Calculated properties

AuFe5Pt4 (P4/mmm, No. 123)
functional: r2SCAN meta-GGA
unit cell volume (Z = 1): 141.1 Å³
volume per atom: 14.11 Å³

SnSrHf2O6 (Amm2)
functional: r2SCAN meta-GGA
unit cell volume (Z = 2): 283.3 Å³

Cl8MoSb (Immm, No. 71)
functional: r2SCAN+U+rVV10
unit cell volume: 513.2 Å³
number of formula units Z: 2

Fe14GaSi (P4/mmm, No. 123)
functional: r2SCAN meta-GGA
conventional cell volume: 191.5 Å³
number of atoms in the cell: 16

ditantalum pentoxide (Ta2O5) (Cmmm, No. 65)
functional: DFT (PBEsol)
unit cell volume: 192.0 Å³
number of atoms in the cell: 14
volume per atom: 13.71 Å³

BaCl2H (P2/m, No. 10)
functional: PET-OMat-S (machine-learned potential)
cell volume V (Z = 2): 206.6 Å³
volume per atom: 25.82 Å³

Hf2CuAg3 (P4mm)
functional: r2SCAN meta-GGA
cell volume (Z = 1): 105.3 Å³

Al2Ga3InN6 (Cm, No. 8)
functional: DFT (PBEsol)
cell volume V: 280.7 Å³
number of formula units Z: 2

Ga2MgPd2Zn2 (R-3m, No. 166)
functional: r2SCAN meta-GGA
unit-cell volume (hexagonal axes): 328.9 Å³
number of formula units Z: 3

O6PbSrTi2 (P4/mmm, No. 123)
functional: r2SCAN meta-GGA
unit-cell volume: 121.1 Å³
number of atoms in the cell: 10
volume per atom: 12.11 Å³

CaCrOSe (Pmn2_1, No. 31)
functional: HISS
unit-cell volume: 155.4 Å³
number of atoms in the cell: 8

zincblende beryllium selenide
functional: r2SCAN meta-GGA
unit cell volume (Z = 4): 138.0 Å³